{"formula": "chalcopyrite CuAlSe2", "sg": "I-42d", "xc": "strained cells' levels (r2SCAN, without spin-orbit coupling)", "valence-band deformation potential [eV]": 0.7}
{"formula": "TlBrF", "sg": "P4/mbm", "case": "temperature: 900, bands: hse06, carriers: holes, doping: 19", "xc": "strained cells' levels (r2SCAN, without spin-orbit coupling)", "valence-band deformation potential [eV]": 2.5}
{"formula": "CdHfN2", "sg": "R-3m", "case": "temperature: 600, bands: hse06, carriers: holes, doping: 19", "xc": "strained cells' levels (r2SCAN, without spin-orbit coupling)", "valence-band deformation potential [eV]": 2.2}
{"formula": "ordered Cd0.5Zn0.5Sb", "sg": "P2_1/c", "xc": "strained cells' levels (r2SCAN, without spin-orbit coupling)", "valence-band deformation potential [eV]": 2.0}